| formula | space group | functional | largest spin moment within a sphere [μB] |
|---|---|---|---|
| FrLiMnSe2 | I-4m2 | r2SCAN+rVV10 | 4.21 |